Calculations on Mg2GaSbN4 [Pmn21] with r2SCAN meta-GGA yield a unit cell volume (Z = 2) of 205.5 Å³.